{"formula": "LaPd2SbP", "sg": "P4/nmm", "xc": "r2SCAN", "formation enthalpy [eV per atom]": -1.04}
{"formula": "BaGe2O3", "sg": "No. 155", "xc": "r2SCAN", "formation enthalpy [eV per atom]": -1.83}
{"formula": "Sn6Rh4Ca", "sg": "No. 121", "xc": "r2SCAN", "average interband contribution to Im(ε) in the 800–2500 nm range": 15}
{"formula": "S", "sg": "No. 148", "xc": "DD-RSH-CAM", "computed excess of the smallest direct bandgap over the fundamental bandgap at the DD-RSH-CAM level [eV]": 0.13}
{"formula": "Cu24Ta8TeSe31", "sg": "R3m", "xc": "r²SCANh", "magnetic moment per atom [μB per atom]": 0.00}
{"formula": "m-ZrO2", "case": "Al substitutional on Zr next to interstitial F (Al_Zr–F_i)", "xc": "PBE0", "remark": "Al_Zr–F_i(0) can rearrange into a lower defect; Al_Zr–F_i can rearrange into a lower defect", "(0/2-) transition level above the valence band [eV]": 2.43}
{"formula": "CrVO4-type InPO4", "sg": "Cmcm", "case": "interstitial H, in the growth that favours it most", "xc": "r²SCAN with HSE06 band edges", "remark": "further charges may be stable", "E_form at the VBM (q = +1) [eV]": -2.09, "E_form at the VBM (q = 0) [eV]": 1.94, "E_form at the VBM (q = -1) [eV]": 6.91}
{"formula": "NaSi", "sg": "No. 15", "xc": "HSE06", "computed direct band gap [eV]": 1.77}
{"formula": "In2AgCuS2Se2", "sg": "No. 1", "xc": "AM05", "remark": "doubtful: it includes the strain energy of another functional's geometry", "formation enthalpy [eV per atom]": -0.40}
{"formula": "TbRu2Ge2", "sg": "I4/mmm", "case": "(101) surface, ending in half a plane of Tb over Ru", "xc": "r2SCAN", "out-of-plane displacement of outer terbium atoms (positive away from the slab centre) [Å]": -0.44}
{"formula": "Mn3C", "sg": "Pnma", "xc": "PBEsol+DMFT at 600 K with a fixed double counting, paramagnetic", "DMFT bandgap Eg in the PM phase [eV]": 0.0, "correlation-induced mass enhancement calculated with DMFT": 3.48, "DMFT Sommerfeld coefficient per mole of formula units [mJ/(mol K²)]": 46.7, "max. local √⟨m_z²⟩ (DMFT) [Bohr magnetons]": 2.69, "maximum persistent local magnetic moment along one axis in the paramagnetic state (DMFT) [Bohr magnetons]": 1.84}
{"formula": "CdO", "sg": "No. 156", "case": "positive charge carriers (holes)", "xc": "r²SCAN + SOC", "remark": "The undoped crystal's own electrons and holes change the coefficient by 10 μV/K or more up to 10¹⁹ per cm³ at 300 K, up to 10²⁰ at 600 K and up to 10²⁰ at 900 K, and the second set's often at heavier doping and lower temperature too. Those values, of which some even have their sign reversed, hang on the gap, and on giving electrons and holes the same relaxation time. r2SCAN usually makes a gap too narrow", "600 K Seebeck coefficient when doped to 1e+18 carriers per cubic centimeter [μV K⁻¹]": -113, "600 K Seebeck coefficient when doped to 1e+19 carriers per cubic centimeter [μV K⁻¹]": -65, "600 K Seebeck coefficient when doped to 1e+20 carriers per cubic centimeter [μV K⁻¹]": 268, "600 K Seebeck coefficient when doped to 1e+21 carriers per cubic centimeter [μV K⁻¹]": 160}
{"formula": "ScSr2F7", "sg": "No. 14", "xc": "r2SCAN", "number of electrons in occupied 3d states per Sc atom": 1.0, "DOS-weighted average of E − E_VBM over occupied Sc 3d states [eV]": -2.07, "number of electrons in occupied 2p states per F atom": 5.7, "DOS-weighted average of E − E_VBM over occupied F 2p states [eV]": -1.31}
{"formula": "Pb0.486Sr0.514Te", "sg": "Fm-3m", "case": "random alloy", "xc": "r²SCAN+rVV10", "average nearest-neighbor distance d(Pb–Te) [Å]": 3.28, "average nearest-neighbor distance d(Sr–Te) [Å]": 3.31}
{"formula": "Ba2AcNpN4", "sg": "P2/m", "xc": "r2SCAN", "formation enthalpy [eV per atom]": -1.11}
{"formula": "NiPdB2O6", "sg": "No. 148", "xc": "r²SCAN+U", "bulk/shear modulus ratio": 1.87, "longitudinal wave speed cL [km/s]": 7.71, "vt [km/s]": 4.31, "vm [km/s]": 4.80, "Debye temp. [K]": 687, "minimal lattice thermal conductivity (k_min) [W/mK]": 2.1}